{"formula": "Ba16Mo8O48Sc7Zn", "sg": "#69", "xc": "r2SCAN+U", "remark": "the magnetic order is undecided", "magnetic moment [μB/atom]": 0.04}
{"formula": "AlLa5O13Si2", "sg": "#11", "xc": "r²SCAN", "magnetic moment [μB/atom]": 0.00}
{"formula": "Cs4IrO4", "sg": "#12", "xc": "r²SCAN", "magnetic moment [μB/atom]": 0.00}
{"formula": "Li2NiFe2O5", "sg": "C2/c", "xc": "r2SCAN+U", "magnetic moment [μB/atom]": 0.00}
{"formula": "AlIr3Mn4", "sg": "#119", "xc": "r²SCAN", "magnetic moment [μB/atom]": 0.00}
{"formula": "α-ZnC2O4·2H2O", "xc": "r2SCAN+rVV10", "magnetic moment [μB/atom]": 0.00}
{"formula": "Nb2TaTi5", "sg": "#8", "xc": "r²SCAN", "magnetic moment [μB/atom]": 0.00}
{"formula": "MnPd5", "sg": "#65", "xc": "HSE", "magnetic moment [μB/atom]": 1.01}
{"formula": "Cl3CsIn", "sg": "#225", "xc": "HSEsol", "magnetic moment [μB/atom]": 0.00}
{"formula": "AgMn2Se4Sn", "sg": "#121", "xc": "GGA-PBEsol", "magnetic moment [μB/atom]": 0.00}
{"formula": "CaCd3S4", "sg": "#221", "xc": "r²SCAN", "magnetic moment [μB/atom]": 0.00}
{"formula": "Bi17NbO36Y6", "sg": "#1", "xc": "r²SCAN", "magnetic moment [μB/atom]": 0.00}